HISS predicts that a nanosheet of MoW₄S₆Te₄ has a calculated maximum gap around the Fermi energy of 1.924 eV and a calculated highest occupied to lowest unoccupied eigenvalue gap of 1.924 eV. PBE0 gives SbTe in P-3m1 (remark: doubtful) a calculated maximum gap around the Fermi energy of 0.571 eV and a calculated highest occupied to lowest unoccupied eigenvalue gap of 0.571 eV. HSE06 gives Mg2OS in Pmmn a calculated maximum gap around the Fermi energy of 4.358 eV and a calculated highest occupied to lowest unoccupied eigenvalue gap of 4.358 eV. HSE06 gives a Cd substitutional on In (Cd_In) in barium indium chromium fluoride BaInCrF₆ in P3m1 (1 in 6) (remark: doubtful) a calculated maximum gap around the Fermi energy of 1.711 eV. HSE06 gives a Se substitutional on O (Se_O) (site 3 of 3) in barium lanthanum ruthenium oxide Ba₂LaRuO₆ in P1̄ (1 in 24) (remark: not the ground state) a calculated maximum gap around the Fermi energy of 2.043 eV, a calculated highest occupied to lowest unoccupied eigenvalue gap of 2.043 eV, a total magnetization of the cell of 12 Bohr magnetons and a max. atomic spin moment ms of 1.876 Bohr magnetons. MS1 predicts that a neutral H interstitial (Hᵢ) in lanthanum indium fluoride LaInF₆ in Fm3̄m (32-atom cell) has a calculated maximum gap around the Fermi energy of 5.329 eV and a calculated highest occupied to lowest unoccupied eigenvalue gap of 5.329 eV. HSE06 gives a Ru substitutional on Ag (Ru_Ag) in AgBC₄N₄ in P4̄3m (1 in 4) a calculated maximum gap around the Fermi energy of 3.040 eV, a calculated highest occupied to lowest unoccupied eigenvalue gap of 3.040 eV, a total magnetization of the cell of 3 Bohr magnetons and a max. atomic spin moment ms of 2.010 Bohr magnetons. MGGAC gives the neutral Se vacancy (V_Se) (next to 1 Hf and 2 Zr) in ZrHf₃S₆Se₂ in Pm (24-atom cell) (remark: doubtful: the moment doesn't fit the electron count, so bands are partly filled on this k-mesh) a calculated maximum gap around the Fermi energy of 0.564 eV and a calculated highest occupied to lowest unoccupied eigenvalue gap of 0.000 eV. HSE06 predicts that Sc substituting for Ac in AcHO2 in P21 (1 in 8) has a calculated maximum gap around the Fermi energy of 4.989 eV and a calculated highest occupied to lowest unoccupied eigenvalue gap of 4.989 eV.